Simulation summary

Task: estimate the r²SCAN result for LaRu₂Zn₂B (P4/mmm).
Answer: real part of the dielectric function at 633 nm 4.6 and Im(ε) at 633 nm 17

Task: estimate the r2SCAN+rVV10 result for GeNb₂O₇ (P2₁/c).
Answer: crystallographic density D_x 5.68 g/cm3, formation energy ΔE_cp relative to the most competing phases 73 meV atom⁻¹ and cohesive energy of the solid 6.30 eV per atom